First-principles data

| formula | symmetry | method | result |
|---|---|---|---|
| monoclinic Cs2NbF6 | C2/m | r2SCAN meta-GGA | Nb local moment 0.47 μB |
| hexagonal Ba2Sr3Sb3 | P6_3/mcm | r2SCAN+rVV10 | Sr local moment 0.05 μB |
| orthorhombic Co6Ni5Rh | Cmmm | r2SCAN meta-GGA | Rh local moment 0.81 μB |
| Ba6Sn2NS | Fm-3m | r2SCAN+rVV10 | Sn local moment 0.06 μB |
| rhombohedral Zr2Mn3Ni | R-3m | r2SCAN meta-GGA | Zr local moment -0.85 μB; Mn local moment 3.23 μB; Ni local moment 0.56 μB |
| CsMnP2Se7 | C2 | r2SCAN+rVV10 | Mn local moment 3.88 μB |
| orthorhombic Zr2Fe3Ga4 | Fmmm | r2SCAN meta-GGA | Zr local moment -0.43 μB; Ga local moment -0.04 μB |
| cubic YZrFe4 | F-43m | r2SCAN meta-GGA | Y local moment -0.49 μB; Zr local moment -0.98 μB; Fe local moment 2.56 μB |